YNi4Cd [F-43m]
functional: PET-OMat-S (machine-learned potential)
mean atomic volume: 14.4 A^3/atom

Pu3Pb [Pm-3m]
functional: DFT (r2SCAN)
bare Drude plasma energy: 2.40 eV
lowest plasmon excitation energy: 11.65 eV
total solar absorptance of an opaque surface: 44 %
VLT (10 nm film): 18 %
mean imaginary part of the interband dielectric function from 800 to 2500 nm: 31

GeBr3 [R-3], on the lattice of GeI3
functional: HSE06+D3
CBM effective mass: 1.47 m_e

CdInAlSe4 [I-4], Se-site Cl, 1/20 substitution
functional: GAM
remark: doubtful: the moment doesn't fit the electron count, so bands are partly filled on this k-mesh
cell spin magnetic moment: 0.749 μ_B
largest atomic spin magnetic moment: 0.232 μ_B

Sc2WNi9 [P4/mmm]
functional: DFT (r2SCAN)
Sc 3d PDOS at EF (states/eV/Sc atom): 0.031
W 5d PDOS at EF (states/eV/W atom): 1.36
Ni 3d PDOS at EF (states/eV/Ni atom): 0.22

ThS2Br2 [P-1]
functional: hybrid DFT (HSE06)
calculated VBM–CBM gap: 3.16 eV

SrBiSbO6 [P-31c]
functional: DFT (r2SCAN)
calculated minimum direct band gap with spin-orbit coupling: 2.45 eV

Zr2TiPt4Si4 [Immm]
functional: DFT (r2SCAN)
density of states within about 0.4 eV of the Fermi energy: 0.335 states/eV per atom

C8H9ClN4O [P-1]
functional: r2SCAN+rVV10 shifted to the HSE06 gap
static refractive index n(0): 1.81
ε∞: 3.27
refractive index at a wavelength of 589 nm: 1.86
optical birefringence (λ → ∞): 0.509
birefringence value (Δn) at λ = 589 nm: 0.583
νd: 21

TiSbS3 [Pnma]
functional: r2SCAN+rVV10
mean net atomic charge of Ti from Bader analysis: 1.70 e
mean net atomic charge of Sb from Bader analysis: 1.27 e
mean net atomic charge of S from Bader analysis: -0.99 e

Cu2Ni7O12 [C2/m]
functional: r2SCAN+U
net magnetization: 0.00 μB/atom

MgPt2Al9 [I41/amd]
functional: DFT (r2SCAN)
CIE L*: 85
colour parameter a*: 1
CIE b*: -1
metric chroma C*ab: 2

GaAl4N5 [I-4m2], temperature: 300, grain: 20
functional: Boltzmann equation in r2SCAN
κl,avg (300 K, phonon BTE, r2SCAN): 123.19 W/m·K
smallest principal value of the lattice thermal conductivity tensor at room temperature from the Boltzmann transport equation with r²SCAN: 63.61 W/m·K
ratio of largest to smallest principal lattice thermal conductivity at room temperature from the phonon Boltzmann equation at the r²SCAN level: 2.40
average phonon broadening relative to mode frequency at room temperature from the BTE with the r2SCAN functional: 0.20 %
relative coherence contribution to the lattice thermal conductivity at room temperature (BTE, r2SCAN): 0.00 %
mean phonon thermal conductivity κph at room temperature and 20 nm grain size calculated with the r2SCAN functional: 19.9 W/m·K

ZrTiZnIn [P4mm]
functional: PET-OMat-S (machine-learned potential)
wavenumber of the lowest-lying optical phonon at the Brillouin zone centre (negative if imaginary): 94.80 1/cm

orthorhombic tridymite (SiO2) [C2221], -2% uniaxial strain along [001]
functional: non-SCC DFTB (tight binding)
elastic strain energy: 0.712 meV/atom
uniaxial stress (+ tensile, − compressive): -0.884 GPa

Sr2FeO2Cl2 [I4/mmm]
functional: DFT (PBEsol)
net magnetization: 0.47 μB/atom

Mg3Si4O10(O2) [Cc]
functional: r2SCAN and r2SCAN+rVV10
remark: signs depend on the cell's orientation
ionic contribution to the electro-optic coefficient r33: 0.01 pm/V
ionic contribution to the electro-optic coefficient r62: -0.01 pm/V
ionic contribution to the electro-optic coefficient r13: 0.01 pm/V
ionic contribution to the electro-optic coefficient r23: 0.00 pm/V
ionic contribution to the electro-optic coefficient r42: 0.00 pm/V
ionic contribution to the electro-optic coefficient r51: 0.00 pm/V

Pt2GaGe [Pmmn]
functional: DFT (r2SCAN)
imaginary part of the interband dielectric function at 0.5 eV: 28
imaginary part of the interband dielectric function at 0.75 eV: 12
imaginary part of the interband dielectric function at 1 eV: 9.5
imaginary part of the interband dielectric function at 1.25 eV: 11
imaginary part of the interband dielectric function at 1.5 eV: 15
imaginary part of the interband dielectric function at 2 eV: 12

Mn2GaAl [P4/mmm]
functional: DFT (r2SCAN)
DOS(EF): 0.33 per eV per atom

Nb2FeRu5B2 [P4/mbm]
functional: DFT (r2SCAN)
electron occupation of the 2p subshell per boron atom: 2.5
DOS-weighted average of E − EF over occupied B 2p states: -4.52 eV

Au14GaSb [Amm2]
functional: DFT (r2SCAN)
DOS(EF): 0.29 per eV per atom

MoO(P2O7) [C2/m], at 300 K
functional: r2SCAN+rVV10
intragrain lattice thermal conductivity along a for a grain size of 100 nm: 1.0 W/m·K
b-axis κph within one 100 nm crystallite: 6.3 W/m·K
single-grain lattice thermal conductivity κl (c axis, 100 nm grain): 4.5 W/m·K

V2Ir3Al [P4/mmm]
functional: DFT (r2SCAN)
V 3d PDOS at EF (states/eV/V atom): 1.09
Ir 5d PDOS at EF (states/eV/Ir atom): 0.30
Al 3p PDOS at EF (states/eV/Al atom): 0.068

(110) Ti4RhCo surface [P4/mmm], film 8.5 angstroms in thickness
functional: r2SCAN+rVV10
remark: doubtful: it includes the strain energy of another functional's geometry
surface formation energy: 2.44 J m-2